DFT results

When HgBH5 [C2/c] is calculated with r2SCAN, the unit cell volume (28 atoms) is 287.6 Å³.

We ran PBEsol on CrN [P6_3mc] and found that its volume of the conventional unit cell is 126.0 Å³ and its number of formula units Z is 8.